{"compound": "La3TeO7", "space_group": "Cmcm", "method": "DFT (r2SCAN)", "hull distance [meV per atom]": 86, "cohesive energy [eV atom⁻¹]": 6.00, "N(EF) [per eV per atom]": 0.11, "γ_band [mJ/(mol K²)]": 2.8, "crystallographic density Dx [g/cc]": 6.31, "ΔEf with SOC [eV atom⁻¹]": -2.912}
{"compound": "La6Ru2Ag", "space_group": "C2/m", "method": "DFT (r2SCAN)", "hull distance [meV per atom]": 13, "cohesive energy [eV atom⁻¹]": 4.62, "N(EF) [per eV per atom]": 0.72, "γ_band [mJ/(mol K²)]": 15.30, "crystallographic density Dx [g/cc]": 7.49}
{"compound": "intermetallic Cu2Au2Zn", "space_group": "C2/m", "method": "DFT (r2SCAN)", "hull distance [meV per atom]": 14, "cohesive energy [eV atom⁻¹]": 3.33, "N(EF) [per eV per atom]": 0.29, "γ_band [mJ/(mol K²)]": 3.35, "crystallographic density Dx [g/cc]": 13.51, "ΔEf with SOC [eV atom⁻¹]": -0.122}
{"compound": "intermetallic CaLaAu3", "space_group": "Cmcm", "method": "DFT (r2SCAN)", "hull distance [meV per atom]": 19, "cohesive energy [eV atom⁻¹]": 4.11, "N(EF) [per eV per atom]": 0.66, "γ_band [mJ/(mol K²)]": 7.75, "crystallographic density Dx [g/cc]": 10.32, "ΔEf with SOC [eV atom⁻¹]": -0.862}
{"compound": "Lu2CTe", "space_group": "P6_3/mmc", "method": "DFT (r2SCAN)", "hull distance [meV per atom]": 0.0, "cohesive energy [eV atom⁻¹]": 5.70, "N(EF) [per eV per atom]": 0.12, "γ_band [mJ/(mol K²)]": 1.12, "crystallographic density Dx [g/cc]": 9.88, "ΔEf with SOC [eV atom⁻¹]": -1.055}
{"compound": "Y6IrTe2", "space_group": "P-62m", "method": "r2SCAN+rVV10", "hull distance [meV per atom]": 22, "cohesive energy [eV atom⁻¹]": 5.25, "N(EF) [per eV per atom]": 0.81, "γ_band [mJ/(mol K²)]": 17.19, "crystallographic density Dx [g/cc]": 6.78, "ΔEf with SOC [eV atom⁻¹]": -0.951}
{"compound": "titanium tantalum carbide (Ti5TaC3)", "space_group": "C2/m", "method": "DFT (r2SCAN)", "hull distance [meV per atom]": 28, "cohesive energy [eV atom⁻¹]": 6.75, "N(EF) [per eV per atom]": 0.53, "γ_band [mJ/(mol K²)]": 11.25, "crystallographic density Dx [g/cc]": 6.34, "ΔEf with SOC [eV atom⁻¹]": -0.725}
{"compound": "Sr3LaTi4O12", "space_group": "Amm2", "method": "r2SCAN+U", "hull distance [meV per atom]": 0.0, "N(EF) [per eV per atom]": 0.15, "γ_band [mJ/(mol K²)]": 7.0, "crystallographic density Dx [g/cc]": 5.42}
{"compound": "Cr2AgAu9", "space_group": "P4/mmm", "method": "DFT (r2SCAN)", "hull distance [meV per atom]": 18, "cohesive energy [eV atom⁻¹]": 3.45, "N(EF) [per eV per atom]": 0.28, "γ_band [mJ/(mol K²)]": 8.0, "crystallographic density Dx [g/cc]": 15.98, "ΔEf with SOC [eV atom⁻¹]": -0.071}
{"compound": "intermetallic Mg4PtAu", "space_group": "R-3m", "method": "DFT (r2SCAN)", "hull distance [meV per atom]": 76, "cohesive energy [eV atom⁻¹]": 3.21, "N(EF) [per eV per atom]": 0.33, "γ_band [mJ/(mol K²)]": 4.74, "crystallographic density Dx [g/cc]": 6.45, "ΔEf with SOC [eV atom⁻¹]": -0.545}
{"compound": "intermetallic CaPt5Sn2", "space_group": "Immm", "method": "DFT (r2SCAN)", "hull distance [meV per atom]": 161, "cohesive energy [eV atom⁻¹]": 5.18, "N(EF) [per eV per atom]": 0.35, "γ_band [mJ/(mol K²)]": 6.64, "crystallographic density Dx [g/cc]": 13.47, "ΔEf with SOC [eV atom⁻¹]": -0.514}
{"compound": "cerium uranium plutonium phosphide (Ce2UPu3P6)", "space_group": "C2/m", "method": "DFT (r2SCAN)", "hull distance [meV per atom]": 0.0, "cohesive energy [eV atom⁻¹]": 5.19, "N(EF) [per eV per atom]": 0.99, "γ_band [mJ/(mol K²)]": 28.0, "crystallographic density Dx [g/cc]": 8.25, "ΔEf with SOC [eV atom⁻¹]": -1.574}
{"compound": "intermetallic Zr4TcZn3", "space_group": "P4/mmm", "method": "DFT (r2SCAN)", "hull distance [meV per atom]": 1, "cohesive energy [eV atom⁻¹]": 4.56, "N(EF) [per eV per atom]": 0.45, "γ_band [mJ/(mol K²)]": 8.48, "crystallographic density Dx [g/cc]": 7.49}
{"compound": "Heusler UNi2In", "measured": "Sommerfeld coefficient 44.8 mJ/(mol K²) (MnCu2Al type, low-temperature C/T, lowest T or extrapolated to 0 K)", "method": "DFT (r2SCAN)", "hull distance [meV per atom]": 103, "cohesive energy [eV atom⁻¹]": 4.46, "N(EF) [per eV per atom]": 1.21, "γ_band [mJ/(mol K²)]": 11.36, "crystallographic density Dx [g/cc]": 11.42, "ΔEf with SOC [eV atom⁻¹]": -0.200}
{"compound": "intermetallic Hf2PdPt", "space_group": "Pmn2_1", "method": "DFT (r2SCAN)", "hull distance [meV per atom]": 7, "cohesive energy [eV atom⁻¹]": 6.58, "N(EF) [per eV per atom]": 0.60, "γ_band [mJ/(mol K²)]": 5.64, "crystallographic density Dx [g/cc]": 14.74, "ΔEf with SOC [eV atom⁻¹]": -0.955}
{"compound": "manganese gallium selenide (MnGaSe3)", "space_group": "Cmc2_1", "method": "r2SCAN+rVV10", "hull distance [meV per atom]": 26, "cohesive energy [eV atom⁻¹]": 3.64, "N(EF) [per eV per atom]": 0.25, "γ_band [mJ/(mol K²)]": 2.95, "crystallographic density Dx [g/cc]": 5.26}
{"compound": "Y6Ag2C", "space_group": "P21/c", "method": "DFT (r2SCAN)", "hull distance [meV per atom]": 1, "cohesive energy [eV atom⁻¹]": 4.52, "N(EF) [per eV per atom]": 1.02, "γ_band [mJ/(mol K²)]": 21.69, "crystallographic density Dx [g/cc]": 5.43}
{"compound": "intermetallic CoZnSn", "space_group": "Cmcm", "method": "DFT (r2SCAN)", "hull distance [meV per atom]": 88, "cohesive energy [eV atom⁻¹]": 3.10, "N(EF) [per eV per atom]": 0.22, "γ_band [mJ/(mol K²)]": 1.53, "crystallographic density Dx [g/cc]": 8.79, "ΔEf with SOC [eV atom⁻¹]": 0.051}
{"compound": "intermetallic ZrCuAgAl", "space_group": "F-43m", "method": "DFT (r2SCAN)", "hull distance [meV per atom]": 121, "cohesive energy [eV atom⁻¹]": 4.25, "N(EF) [per eV per atom]": 0.32, "γ_band [mJ/(mol K²)]": 3.00, "crystallographic density Dx [g/cc]": 7.28}
{"compound": "intermetallic Zr13Ru2", "space_group": "P-1", "method": "DFT (r2SCAN)", "hull distance [meV per atom]": 91, "cohesive energy [eV atom⁻¹]": 5.87, "N(EF) [per eV per atom]": 1.01, "γ_band [mJ/(mol K²)]": 35.9, "crystallographic density Dx [g/cc]": 6.95}
{"compound": "Sc2CPo", "space_group": "P6_3/mmc", "method": "DFT (r2SCAN)", "hull distance [meV per atom]": 16, "cohesive energy [eV atom⁻¹]": 5.29, "N(EF) [per eV per atom]": 0.43, "γ_band [mJ/(mol K²)]": 4.04, "crystallographic density Dx [g/cc]": 6.77, "ΔEf with SOC [eV atom⁻¹]": -0.787}
{"compound": "mercury vanadium oxide (HgV4O10)", "space_group": "C2/m", "method": "r2SCAN+U", "hull distance [meV per atom]": 3, "N(EF) [per eV per atom]": 0.08, "γ_band [mJ/(mol K²)]": 2.7, "crystallographic density Dx [g/cc]": 4.79, "ΔEf with SOC [eV atom⁻¹]": -2.150}
{"compound": "scandium hafnium palladium germanide (ScHf2Pd4Ge4)", "space_group": "Immm", "method": "DFT (r2SCAN)", "hull distance [meV per atom]": 46, "cohesive energy [eV atom⁻¹]": 5.19, "N(EF) [per eV per atom]": 0.45, "γ_band [mJ/(mol K²)]": 11.7, "crystallographic density Dx [g/cc]": 9.96, "ΔEf with SOC [eV atom⁻¹]": -0.762}
{"compound": "intermetallic Ru3PtGa4", "space_group": "Pmmm", "method": "DFT (r2SCAN)", "hull distance [meV per atom]": 12, "cohesive energy [eV atom⁻¹]": 4.94, "N(EF) [per eV per atom]": 0.33, "γ_band [mJ/(mol K²)]": 6.24, "crystallographic density Dx [g/cc]": 11.76, "ΔEf with SOC [eV atom⁻¹]": -0.441}
{"compound": "intermetallic Ti2Ni2Sn", "space_group": "P4/mbm", "method": "DFT (r2SCAN)", "hull distance [meV per atom]": 43, "cohesive energy [eV atom⁻¹]": 4.85, "N(EF) [per eV per atom]": 0.55, "γ_band [mJ/(mol K²)]": 6.45, "crystallographic density Dx [g/cc]": 7.48, "ΔEf with SOC [eV atom⁻¹]": -0.465}
{"compound": "palladium tin telluride (Pd5SnTe2)", "space_group": "I4/mmm", "method": "r2SCAN+rVV10", "hull distance [meV per atom]": 0.0, "cohesive energy [eV atom⁻¹]": 4.29, "N(EF) [per eV per atom]": 0.32, "γ_band [mJ/(mol K²)]": 6.00, "crystallographic density Dx [g/cc]": 9.51, "ΔEf with SOC [eV atom⁻¹]": -0.446}
{"compound": "tantalum nickel boride (TaNiB2)", "space_group": "Pnma", "measured": "TaNiB2 (phase not stated): density 10.1 g/cm³", "method": "DFT (r2SCAN)", "hull distance [meV per atom]": 0.0, "cohesive energy [eV atom⁻¹]": 6.92, "N(EF) [per eV per atom]": 0.21, "γ_band [mJ/(mol K²)]": 1.92, "crystallographic density Dx [g/cc]": 11.46, "ΔEf with SOC [eV atom⁻¹]": -0.671}
{"compound": "intermetallic V6RuPd", "space_group": "Pm-3", "method": "DFT (r2SCAN)", "hull distance [meV per atom]": 28, "cohesive energy [eV atom⁻¹]": 5.04, "N(EF) [per eV per atom]": 0.60, "γ_band [mJ/(mol K²)]": 11.28, "crystallographic density Dx [g/cc]": 7.90}
{"compound": "ordered CeSe0.5S0.5", "space_group": "R-3m", "method": "DFT (r2SCAN)", "hull distance [meV per atom]": 0.0, "cohesive energy [eV atom⁻¹]": 5.61, "N(EF) [per eV per atom]": 0.78, "γ_band [mJ/(mol K²)]": 3.70, "crystallographic density Dx [g/cc]": 6.25}
{"compound": "potassium actinium rhodium oxide (K2AcRhO5)", "space_group": "Immm", "method": "DFT (r2SCAN)", "hull distance [meV per atom]": 18, "cohesive energy [eV atom⁻¹]": 4.67, "N(EF) [per eV per atom]": 0.14, "γ_band [mJ/(mol K²)]": 2.97, "crystallographic density Dx [g/cc]": 5.87, "ΔEf with SOC [eV atom⁻¹]": -1.904}
{"compound": "neodymium rhodium silicide (NdRh3Si2)", "space_group": "P6/mmm", "method": "DFT (r2SCAN)", "hull distance [meV per atom]": 42, "N(EF) [per eV per atom]": 0.24, "γ_band [mJ/(mol K²)]": 3.42, "crystallographic density Dx [g/cc]": 8.65}
{"compound": "intermetallic Y2ZrIn", "space_group": "P4/mmm", "method": "DFT (r2SCAN)", "hull distance [meV per atom]": 116, "cohesive energy [eV atom⁻¹]": 4.34, "N(EF) [per eV per atom]": 0.66, "γ_band [mJ/(mol K²)]": 6.24, "crystallographic density Dx [g/cc]": 5.94}